DFT results

CuPd2Sc (Fm-3m)
functional: r2SCAN
colour CIELAB (L*): 73
colour CIELAB (a*): -3
colour CIELAB (b*): 0.00
colour CIELAB (C*): 3

Rh3LaGe2 (P6/mmm)
functional: r2SCAN
colour CIELAB (L*): 81
colour CIELAB (a*): 1
colour CIELAB (b*): 16
colour CIELAB (C*): 16

Ra2PtScO6 (Fm-3m)
functional: r2SCAN
colour CIELAB (L*): 44
colour CIELAB (a*): -2
colour CIELAB (b*): -5
colour CIELAB (C*): 6

ZrTaZn4 (F-43m)
functional: r2SCAN
colour CIELAB (L*): 76
colour CIELAB (a*): -1
colour CIELAB (b*): 7
colour CIELAB (C*): 7

Al2Ga5 (P4/mbm)
functional: r2SCAN
colour CIELAB (L*): 96
colour CIELAB (a*): 1
colour CIELAB (b*): 0.00
colour CIELAB (C*): 1

ZnZr6O (P-1)
functional: r2SCAN
colour CIELAB (L*): 79
colour CIELAB (a*): 1
colour CIELAB (b*): 1
colour CIELAB (C*): 1

Au5Ag6Pt (Immm)
functional: r2SCAN
colour CIELAB (L*): 85
colour CIELAB (a*): 1
colour CIELAB (b*): 15
colour CIELAB (C*): 15

AlIrFeTa (F-43m)
functional: r2SCAN
colour CIELAB (L*): 74
colour CIELAB (a*): 0.00
colour CIELAB (b*): -1
colour CIELAB (C*): 1

ZnWZr2 (P4/mmm)
functional: r2SCAN
colour CIELAB (L*): 74
colour CIELAB (a*): 2
colour CIELAB (b*): -3
colour CIELAB (C*): 4

CoFeZr2 (Fm-3m)
functional: r2SCAN
colour CIELAB (L*): 77
colour CIELAB (a*): 1
colour CIELAB (b*): 1
colour CIELAB (C*): 2

MoTiGe (Pnma)
functional: r2SCAN
colour CIELAB (L*): 78
colour CIELAB (a*): 1
colour CIELAB (b*): 3
colour CIELAB (C*): 3

Pt4Ir2W (C2/m)
functional: r2SCAN
colour CIELAB (L*): 85
colour CIELAB (a*): 1
colour CIELAB (b*): 0.00
colour CIELAB (C*): 1

RuNb2Si2 (C2/m)
functional: r2SCAN
colour CIELAB (L*): 80
colour CIELAB (a*): -1
colour CIELAB (b*): 2
colour CIELAB (C*): 2

AlBa2Ge2 (Ibam)
functional: r2SCAN
colour CIELAB (L*): 67
colour CIELAB (a*): 1
colour CIELAB (b*): 1
colour CIELAB (C*): 2

Ir2YLaGe4 (Immm)
functional: r2SCAN
colour CIELAB (L*): 70
colour CIELAB (a*): 1
colour CIELAB (b*): -3
colour CIELAB (C*): 3

Pd9Ti2Ca (P4/mmm)
functional: r2SCAN
colour CIELAB (L*): 82
colour CIELAB (a*): 4
colour CIELAB (b*): 3
colour CIELAB (C*): 6